Computed values

formula; space group; method; result
Cu2TiTe3; P2_1/m, #11; HSE06+D3(BJ); "conventional cell volume 265.1 Å³; number of formula units Z 2; volume per atom 22.09 Å³"
Mg3BN3; P4/mmm, #123; DFT (PBEsol); conventional cell volume (7 atoms) 74.51 Å³
Sr3LaNi8; R3m, #160; DFT (PBEsol); "conventional cell volume (hexagonal axes) 576.7 Å³; number of formula units Z 3"
NbTiO4; I-4m2, #119; DFT (PBE); "conventional cell volume 150.4 Å³; number of formula units Z 2; volume per atom 12.53 Å³"
Sr2CoCrO5; Pmc2_1, #26; r2SCAN+U; conventional cell volume (18 atoms) 232.6 Å³
CoCu8; I4/mmm; EAM (force field); "conventional cell volume (Z = 2) 211.5 Å³; volume per atom 11.75 Å³"
Al2PBi; R3m, #160; DFT (PBE); "conventional cell volume (hexagonal axes) 317.3 Å³; number of formula units Z 3"
Ni3PdSn3; Cm; HSE06 hybrid DFT; "conventional cell volume 230.2 Å³; number of formula units Z 2; volume per atom 16.44 Å³"
Nb3WC2; Cm, #8; DFT (PBEsol); "conventional cell volume 160.5 Å³; number of formula units Z 2"
KNaCl2; P4/mmm, #123; DFT (PBEsol); "conventional cell volume 106.5 Å³; number of formula units Z 1"
NbTiAl10; P312; PET-OMat-S (machine-learned potential); conventional cell volume (Z = 1) 195.3 Å³
La3Al; Pm-3m, #221; r2SCAN meta-GGA; "conventional cell volume (Z = 1) 123.9 Å³; volume per atom 30.98 Å³"